Simulation summary

Task: estimate the r²SCAN result for ScPd3Zn2 (space group Cmmm).
Answer: unscreened Drude plasma energy 4.30 eV, smallest principal value of unscreened ħω_p 2.73 eV, lowest plasmon excitation energy 11.57 eV, solar absorptance of an opaque sample 42 %, daylight transmittance of a 10 nm film 23 % and width of the energy range where the principal components of Re ε differ in sign 0.00 eV

Q: What does r²SCAN give for monoclinic NRh2Zr6 (space group C2/m, monoclinic)?
A: The unscreened Drude plasma energy is 2.98 eV, the smallest principal value of unscreened ħω_p is 2.64 eV, the lowest plasmon excitation energy is 14.21 eV, the LSPR quality factor −ε′/ε″ (λ = 633 nm) is 0.14, the solar absorptance of an opaque sample is 41 % and the daylight transmittance of a 10 nm film is 23 %.